Simulation summary

At the r²SCAN level, Sc8Ni2Ir (space group C2/m) shows a Sc 3d projected DOS at the Fermi level (states/eV per Sc atom) of 0.71, a Ni 3d projected DOS at the Fermi level (states/eV per Ni atom) of 0.31 and an Ir 5d projected DOS at the Fermi level (states/eV per Ir atom) of 0.079.